Calculated properties

r2SCAN+rVV10 predicts that monoclinic lithium copper zirconium sulfide LiCuZrS3 in Cm has a crystallographic density Dx of 3.91 g cm⁻³, a decomposition energy (negative if stable) of 30 meV atom⁻¹ and an atomisation energy per atom of 4.87 eV per atom.